First-principles data

r2SCAN predicts that BaCa2OsO6(O2) (P-1) has a unit cell volume of 156.8 Å³ and a number of atoms in the cell of 12.

MACE-MPA-0 (machine-learned potential) predicts that Cr3Mn3Zn2C2 (P-4m2) has a unit cell volume of 116.8 Å³, a number of atoms in the cell of 10 and a volume per atom of 11.68 Å³.

PBE predicts that Ta5C2N3 (R-3m) has a unit cell volume (hexagonal axes, 30 atoms) of 330.1 Å³ and a volume per atom of 11.00 Å³.

r2SCAN predicts that Pb2Cd3SnS6 (P3m1) has a unit cell volume (12 atoms) of 275.9 Å³.